AcPtGe (I41md) by DFT-r2SCAN → conventional cell volume (12 atoms) 295.8 Å³
WTiSi2 (Imm2) by DFT-PBEsol → volume of the unit cell 115.2 Å³, number of formula units Z 2
MgCu2Ga (Fm-3m) by DFT-r2SCAN → cell volume V 219.7 Å³, number of atoms in the cell 16, volume per atom 13.73 Å³
NaInSe2 (R-3m) by r²SCAN+rVV10 → cell volume (hexagonal axes) 283.9 Å³, number of formula units Z 3
RbPd3GeSi (Ima2) by DFT-r2SCAN → unit-cell volume 454.1 Å³, number of atoms in the cell 24
AuTaS4 (I4/mcm) by rev-vdW-DF2 → cell volume V (Z = 4) 449.3 Å³, volume per atom 18.72 Å³
aluminum(III) oxide (R3m) by DFT-PBEsol → conventional cell volume (hexagonal axes) 136.5 Å³, number of atoms in the cell 15
Li2RuGa3 (R-3m) by r²SCAN+SOC → volume of the conventional unit cell (hexagonal axes, 18 atoms) 289.0 Å³